[r²SCAN+rVV10] CaCdAsF (P4/nmm): net magnetization = 0.00 μ_B/atom
[r²SCAN+rVV10] Pd3RhSe8 (R-3m): ρλ along the worst axis = 53.3 ×10⁻¹⁶ Ω m²
[r²SCAN+rVV10] MoS2Se6W3 (P3m1), at 600 K: median free path ℓ of the phonons that carry heat = 94 nm, median group velocity of heat-carrying phonons = 2.7 km s⁻¹, median phonon lifetime (heat-carrying modes) = 28 ps
[r²SCAN shifted to the HSE06 gap] CsKPoO3 (P-3m1): direct absorption onset at α = 1 μm⁻¹ = 4.59 eV, calculated optical absorption onset relative to E_g = 0.20 eV, direct absorption onset at α = 10 μm⁻¹ = 4.68 eV, absorption coefficient at 589 nm from direct transitions = 0.00 per μm, ideal solar cell efficiency for a 0.5 μm thick absorber with direct absorption only = 0.0 %
[r²SCAN+rVV10] ordered MoS0.75Te1.25 (Cm): electron effective mass m* = 0.85 m_0
[r²SCAN+rVV10] BaBr4CuK (P21/m): electron effective mass m* = 0.38 m_0
[DFT-r2SCAN] HfN2Zn (P3m1): lattice parameter a = 3.239 Å, unit-cell parameter c = 5.280 Å, ρ = 9.410 g/cc, average nearest-neighbor distance ⟨d_NN⟩ = 2.029 Å, minimum first-shell distance around Zn = 1.934 Å, longest Zn bond length in the first coordination shell = 2.137 Å
[AMSET without the carriers' screening of phonons (r²SCAN's bands fitted to HSE06's, with spin-orbit coupling)] columbite-type magnesium metavanadate: polar optical phonon (POP) fraction of intrinsic electron scattering at 900 K = 98 %, n-type power factor anisotropy at 900 K (AMSET, best-axis peak over worst-axis value at the same doping) = 4.9, (S²σ)_max along the best-performing axis (n-type, T = 900 K, AMSET) = 2.1 μW/(cm K²), σ (AMSET, n_e = 10¹⁹ cm⁻³, T = 900 K) = 0.00 S/cm, μ_e (n = 10¹⁹ cm⁻³, 900 K, AMSET) = 0.0 cm²/Vs